First-principles data

LDA predicts that LiGe2P3 in Imm2 has a calculated E_gap of 0.00 eV.